[HSE06] NpPt2 (Fd-3m): conventional cell volume = 457.8 Å³, number of formula units Z = 8
[PET-OMAD-S (machine-learned potential)] KSrSb (P63/mmc): cell volume (Z = 2) = 203.3 Å³